ZrCoSi (P4/nmm), As substituting for Si, 1 in 8; HSE12s; density of states within about 0.4 eV of the Fermi energy: 0.427 states/eV per atom
YZrN2 (R-3m); DFT-PBEsol; shear elastic modulus: 158 GPa; Young's modulus E: 382 GPa
rhombohedral LaCuPCl (R-3m, #166); r2SCAN+rVV10; modulus of the chlorine nuclear quadrupole coupling e²Qq/h: 1.24 MHz; highest Cl NQR frequency: 0.621 MHz
triclinic C16H13BrN2O2 (P-1, #2); hybrid DFT (HSE06); computed lowest direct bandgap: 4.88 eV; computed Eg (with SOC): 4.84 eV
LaYAuSi3 (Fmmm); DFT (r2SCAN); electric field gradient Vzz at La: -3.24 ×10²¹ V/m²; electric field gradient asymmetry η at the lanthanum nucleus: 0.96; modulus of the lanthanum nuclear quadrupole coupling e²Qq/h: 16.1 MHz; highest La NQR frequency: 3.12 MHz; electric field gradient Vzz at Y: -3.23 ×10²¹ V/m²; electric field gradient asymmetry η at the yttrium nucleus: 0.37
orthorhombic RbTlAu2I4 (001) surface (I222, #23), 8.7 Å thin film; SCAN+rVV10 (remark: doubtful: it includes the strain energy of another functional's geometry); surface energy σ: 0.16 J/m2
cubic Ti2PdAu (Fm-3m, #225), lattice parameters set to Sc2PdAu values; DFT (r2SCAN); mean distance to the closest neighbouring atom: 2.893 angstrom; average nearest-neighbor distance at the 8-coordinate Ti site: 2.893 angstrom
monoclinic Sr2ZnF6 (P2_1/c, #14); DFT (r2SCAN); bulk/shear modulus ratio: 1.94; speed of longitudinal sound waves: 4.11 km/s; transverse acoustic velocity: 2.27 km/s; Debye-averaged speed of sound: 2.53 km/s; Debye temperature θD: 307 K; κ_min: 0.80 W m⁻¹ K⁻¹